Compound  Space group  Method  Result
tetragonal Sc2Ti2Ge2N  #139  DFT (r2SCAN)  shear modulus 68.2 GPa; Young's modulus 173 GPa; Poisson ratio 0.27; density 4.98 g/cm³; hydrostatic bulk modulus 124 GPa; universal anisotropy index 0.22
orthorhombic V2SiO4  #62  r²SCAN+U  net moment 0.0 μB/atom
orthorhombic V3Co3Pt2  #47  DFT (r2SCAN)  energy of formation -0.3 eV/atom
monoclinic Al2S3 (aluminium sulfide)  #9  DFT (r2SCAN)  bulk modulus 39 GPa